Calculated properties

lutetium tungstate (space group Pba2) was studied in HSE06, on the structure from r2SCANh, of the electrons alone, at long wavelengths, where its HSE06 refractive index equals 1.747 and its HSE06 birefringence equals 0.041.